Q: What does r²SCAN give for Y6Mg5In (Cmmm)?
A: The electron phonon coupling lambda is 0.36, the three lowest branches share of lambda is 16 %, the superconducting temperature is 0.00 K, the superconducting temperature anisotropic is 0.14 K, the Sommerfeld coefficient with phonon enhancement is 40 mJ/(K² mol of formula units) and the states of both spins at Fermi level is 1.04 per eV per atom.

Q: What does r²SCAN give for a neutral C interstitial in Ru4Al3B2 (P4/mmm) (36-atom cell)?
A: The largest shift of a host atom is 0.103 Å.

Q: What does Boltzmann equation in r2SCAN+rVV10 give for YZr2Ni3InBi2 (Imm2, #44) (temperature: 300)?
A: The mean lattice thermal conductivity at 300 K by the Boltzmann equation in r2SCAN is 6.85 W/(m K), the lattice thermal conductivity in its worst direction at 300 K by the Boltzmann equation in r2SCAN is 6.01 W/(m K), the ratio of the best direction's lattice thermal conductivity to the worst's at 300 K by the Boltzmann equation in r2SCAN is 1.26, the mean width of the phonons, as a share of their frequency, at 300 K by the Boltzmann equation in r2SCAN is 0.67 % and the share of the lattice thermal conductivity that is tunnelling between modes at 300 K by the Boltzmann equation in r2SCAN is 1.88 %.

Q: What does r²SCAN give for SrCaMgGa (F-43m)?
A: The absorption of a small sphere in water (400 to 700 nm) is 25 μm²/μm³ and the absorption of a small sphere in water (700 to 1350 nm) is 7.0 μm²/μm³.

Q: What does HSE give for a V_Ta center in Ca4Ta2O9 (P2_1/c, #14) (site 4e at 0.17 0.51 0.34)?
A: The transition level below conduction band (+3/+2) is 5.06 eV, the transition level above valence band (0/-1) is 1.56 eV, the transition level below conduction band (0/-1) is 4.02 eV, the transition level above valence band (-1/-3) is 2.65 eV and the transition level below conduction band (-1/-3) is 2.93 eV.

Q: What does r2SCAN+D3(BJ) give for LaZnPO (R-3m, #166) (-1.5% uniaxial strain along [11-20])?
A: The volume is 18 Å³ per atom.

Task: estimate the the Bethe-Salpeter equation (on r2SCAN's bands, from HSE06's gap) result for Al4C2SeS (P3m1, #156) (gap: HSE06).
Answer: photon energy of the first bright exciton (counted from HSE06's gap) 3.71 eV

Task: estimate the r²SCAN result for the (10-10) surface of YNi2Al3 (P6/mmm, #191) (outermost layer a half-occupied layer of Al, subsurface Ni).
Answer: outer atoms move out from slab middle (Al) -0.12 Å